DFT results

Task: estimate the r²SCAN result for orthorhombic HfCu7Al5 (space group Imm2).
Answer: hyperbolic spectral bandwidth Δ(ħω) 0.00 eV and average imaginary part of the interband relative permittivity (800–2500 nm) 43

Task: estimate the r2SCAN+U result for rhombohedral CoSnF6 (space group R-3).
Answer: heat capacity per unit mass at constant volume and 298 K 0.570 J/(g K)

Q: What does r²SCAN give for trigonal Ba3In2TeO9 (space group P-3m1)?
A: The ⟨V_Bader⟩(Ba) is 22.3 Å^3, the ⟨V_Bader⟩(In) is 11.1 Å^3, the ⟨V_Bader⟩(Te) is 8.4 Å^3 and the ⟨V_Bader⟩(O) is 13.4 Å^3.

Q: What does DFT-LDA give for trigonal ordered ZnSe0.125Te0.875 (space group P3m1) (-3% (10-10) biaxial strain, out-of-plane dimension fixed)?
A: The calculated bandgap is 0.79 eV.

Task: estimate the r²SCAN result for TmMoO4F (space group P21/c).
Answer: electron occupation of the 2p subshell per fluorine atom 5.6 and centroid of the occupied F 2p PDOS (E_VBM = 0) -2.55 eV

Task: estimate the HSE result for N_{O} in orthorhombic BiB3O6 (space group Pca2_1) (crystallographic site 4a located at 0.02, 0.87, 0.73).
Answer: (0/1+) donor level above the valence band 0.91 eV, (0/1+) donor level below the conduction band 4.46 eV, (1-/0) acceptor level above the valence band 1.97 eV and (1-/0) acceptor level below the conduction band 3.40 eV

Q: What does r²SCAN give for ZrTi5AlAs2 (space group Amm2)?
A: The ρ_calc is 5.459 g cm⁻³, the mean nearest-neighbour (NN) spacing is 2.625 Å, the a is 3.663 Å, the b is 12.01 Å, the unit cell dimension c is 7.014 Å and the Ti-site bond distance averaged over the first neighbor shell is 2.922 Å.

Task: estimate the r²SCAN result for monoclinic SnAs2O4 (space group P2_1/c) (calculated at 300 K).
Answer: intragrain lattice thermal conductivity along a for a grain size of 100 nm 0.96 W m⁻¹ K⁻¹, lattice thermal conductivity κL of an individual 100 nm crystallite along the b axis 0.84 W m⁻¹ K⁻¹ and κL ∥ c (within one 100 nm grain) 0.81 W m⁻¹ K⁻¹

Q: What does r²SCAN give for orthorhombic RuPdZnSn (space group Pmmm)?
A: The modulus of the palladium nuclear quadrupole coupling e²Qq/h is 95.5 MHz, the Pd NQR frequency ν_NQR (highest line) is 25.6 MHz, the principal component of the electric field gradient at the zinc site is 3.27 ×10²¹ V/m², the zinc electric field gradient (EFG) asymmetry parameter is 0.44, the modulus of the zinc nuclear quadrupole coupling e²Qq/h is 9.66 MHz and the Zn NQR frequency ν_NQR (highest line) is 2.80 MHz.

Q: What does r²SCAN give for monoclinic Pd5Pt5Cu2 (space group C2/m)?
A: The bulk resistivity times mean free path along the axis where the product is largest is 11.3 ×10⁻¹⁶ Ω m².

Q: What does HSE03 give for a free-standing 2D crystal of MgSn4ZnO6 (remark: doubtful)?
A: The electron affinity is 2.42 eV.

Q: What does r²SCAN give for orthorhombic Co2B (space group Fddd) (ferromagnetic order)?
A: The a is 4.074 Å, the b is 7.211 Å, the unit cell dimension c is 14.05 Å, the ρ_calc is 8.281 g cm⁻³ and the mean nearest-neighbour (NN) spacing is 2.103 Å.
Measurements on Co2B (I4/mcm) find a density of 8100 kg/m³, or 8.1 g/cm³.